Calculated properties

| formula | space group | system | theory | result |
|---|---|---|---|---|
| CaO3 | Aea2 | +1.5% biaxial strain in the (001) plane | DFT-PBEsol | energy relative to the unstrained cell 2.053 meV/atom; mean in-plane stress, positive in tension 1.863 GPa |
| ordered HgS$_{0.25}$Te$_{0.75}$ | P-43m | +0.75% biaxial strain parallel to (001) | DFT-PBEsol | energy relative to the unstrained cell 0.320 meV/atom; mean in-plane stress, positive in tension 0.247 GPa |
| Ga$_{4}$PAsSb$_{2}$ | Pmm2 | under uniaxial strain of -0.75% in the [010] direction | DFT (r2SCAN) | energy relative to the unstrained cell 0.492 meV/atom; uniaxial stress, positive in tension -0.839 GPa |
| Lu$_{2}$Al$_{2}$GaN$_{5}$ | R-3m | under uniaxial strain of -1.2% in the [1-100] direction | DFT (r2SCAN) | energy relative to the unstrained cell 1.379 meV/atom; uniaxial stress, positive in tension -3.564 GPa |